Compound	Symmetry	Case	Method	Lowest zone-center optical phonon frequency (negative if imaginary) [cm^-1]
ordered Mg0.5Cd0.5S0.25Te0.75	Cm	under 0.5 GPa pressure	GGA-PBEsol	31.10